DFT results

At the PET-OMAD-S+D3(BJ) (machine-learned potential) level, half-Heusler TiIrSb in F-43m, no. 216 (+1.2% uniaxial strain parallel to [110]) shows an atomic volume of 18 Å³/atom.
At the r2SCAN+U level, KCe3Br8 in C2/m, no. 12 shows an atomic volume of 41 Å³/atom.
According to r²SCAN, BaAu3As in I4mm, no. 107 has an atomic volume of 24 Å³/atom.
According to PBEsol, CoPd5 in R32 has an atomic volume of 14 Å³/atom.
According to r²SCAN, ordered Cu3Ta0.6Nb0.4S4 in P-42m, no. 111 has an atomic volume of 21 Å³/atom.
According to r2SCAN+D3(BJ), CaSbO2Cl in P2_1/m, no. 11 has an atomic volume of 19 Å³/atom.
According to PET-MAD-S 1.6 (machine-learned potential), ordered Mg0.75Cd0.25Se in P-43m, no. 215 has an atomic volume of 27 Å³/atom.
At the PBEsol level, Ba6STeSe4 in C2/m, no. 12 shows an atomic volume of 36 Å³/atom.
At the r²SCAN level, NiPd5Zn2 in Pbam, no. 55 shows an atomic volume of 14 Å³/atom.
According to r²SCAN, Hf3Bi2Sb in Cmcm, no. 63 has an atomic volume of 24 Å³/atom.
At the LDA level, V2CrB6 in P6/mmm, no. 191 (remark: doubtful) shows an atomic volume of 7 Å³/atom.
At the PBEsol level, RaAgSF in P4/nmm, no. 129 (+3% uniaxial strain parallel to [001]) shows an atomic volume of 22 Å³/atom.
According to r²SCAN, Cu2PdSi in Cmcm, no. 63 has an atomic volume of 13 Å³/atom.
According to r²SCAN, Mg2Fe3As in R-3m, no. 166 has an atomic volume of 15 Å³/atom.
According to r²SCAN, LaBTeO5 in Pbca, no. 61 has an atomic volume of 14 Å³/atom.
According to r²SCAN, Sr2ScTaO6 in C2/m, no. 12 has an atomic volume of 13 Å³/atom.